{"compound": "orthorhombic Rb2GeBr2Cl2", "space_group": "Fmm2", "method": "r²SCAN, of the electrons alone, at long wavelengths", "Δn": 0.124, "refraction index": 1.915}
{"compound": "ZrTeS2", "space_group": "P21/m", "method": "r²SCAN, of the electrons alone", "Δn": 2.113, "refraction index": 3.760}
{"compound": "monoclinic LaBiOS2", "method": "r²SCAN, of the electrons alone, at long wavelengths", "Δn": 0.962, "refraction index": 3.197}
{"compound": "orthorhombic LiSrSb", "space_group": "Pnma", "method": "r²SCAN, of the electrons alone", "Δn": 0.048, "refraction index": 2.920}
{"compound": "orthorhombic Cs2SiAs2", "space_group": "Ibam", "method": "r²SCAN, of the electrons alone, at long wavelengths", "Δn": 0.523, "refraction index": 2.367}
{"compound": "trigonal BaCd2P2", "space_group": "P-3m1", "method": "r²SCAN, of the electrons alone, at long wavelengths", "Δn": 0.144, "refraction index": 3.180}
{"compound": "triclinic Hf2Te4O11Cl2", "space_group": "P-1", "method": "r²SCAN, of the electrons alone, at long wavelengths", "Δn": 0.213, "refraction index": 2.072}
{"compound": "Tl2PbW2O8", "space_group": "R-3m", "method": "r²SCAN, of the electrons alone, at long wavelengths", "Δn": 0.048, "refraction index": 2.050}
{"compound": "trigonal Cs2HfF6", "space_group": "P-3m1", "method": "r²SCAN, of the electrons alone, at long wavelengths", "Δn": 0.025, "refraction index": 1.512}
{"compound": "orthorhombic LiBe2(BO3)F2", "space_group": "Ccc2", "method": "r²SCAN, of the electrons alone, at long wavelengths", "Δn": 0.096, "refraction index": 1.366}
{"compound": "orthorhombic Sr2ZnAs2", "space_group": "Pmmn", "method": "r²SCAN, of the electrons alone, at long wavelengths", "Δn": 0.370, "refraction index": 3.020}
{"compound": "rhombohedral Y2PtSe2", "space_group": "R-3m", "method": "r²SCAN, of the electrons alone, at long wavelengths", "Δn": 0.554, "refraction index": 3.120}
{"compound": "tetragonal ZnIn2Te4", "space_group": "I-4", "method": "r²SCAN, of the electrons alone, at long wavelengths", "Δn": 0.030, "refraction index": 2.956}
{"compound": "trigonal Ac2O3", "space_group": "P-3m1", "method": "r²SCAN, of the electrons alone, at long wavelengths", "Δn": 0.015, "refraction index": 2.051}
{"compound": "trigonal CaCd2Sb2", "space_group": "P-3m1", "method": "r²SCAN, of the electrons alone, at long wavelengths", "Δn": 0.151, "refraction index": 3.652}
{"compound": "Na2AuAs", "space_group": "Cmcm", "method": "r²SCAN, of the electrons alone, at long wavelengths", "Δn": 2.106, "refraction index": 3.632}
{"compound": "hexagonal BaBr2", "method": "r²SCAN, of the electrons alone, at long wavelengths", "Δn": 0.025, "refraction index": 1.873, "experimental value": "BaBr2 (orthorhombic, Pnma): refractive index 1.75 (at 589 nm)"}
{"compound": "CaMgP2Se6", "space_group": "R3", "method": "r²SCAN, of the electrons alone, at long wavelengths", "Δn": 0.369, "refraction index": 2.391}
{"compound": "tetragonal CsK2OI", "space_group": "P4/mmm", "method": "r²SCAN, of the electrons alone, at long wavelengths", "Δn": 0.069, "refraction index": 1.758}
{"compound": "orthorhombic Ca(ClO2)2", "space_group": "Ccce", "method": "r²SCAN, of the electrons alone", "Δn": 0.090, "refraction index": 1.750}
{"compound": "rhombohedral Te4O9", "space_group": "R-3", "method": "r²SCAN, of the electrons alone, at long wavelengths", "Δn": 0.346, "refraction index": 2.157}
{"compound": "orthorhombic Pb4SCl6", "space_group": "Imm2", "method": "r²SCAN, of the electrons alone, at long wavelengths", "Δn": 0.086, "refraction index": 2.288}
{"compound": "tetragonal BeF2", "space_group": "P41212", "method": "r²SCAN, of the electrons alone, at long wavelengths", "Δn": 0.004, "refraction index": 1.342, "experimental value": "BeF2 (phase not stated): refractive index 1.33 (at 590 nm)"}
{"compound": "SO3", "space_group": "P21/c", "method": "r²SCAN, of the electrons alone, at long wavelengths", "Δn": 0.115, "refraction index": 1.572}